According to r2SCAN+U, scaled to measurement, Mg3Si4O10(OH)2 in P-1 has a Mn²⁺ luminescence energy from r2SCAN+U of 1.62 eV.
According to r2SCAN+U, scaled to measurement, monoclinic CaAlSiO₄F in C2/c, no. 15 has a Mn²⁺ luminescence energy from r2SCAN+U of 1.97 eV.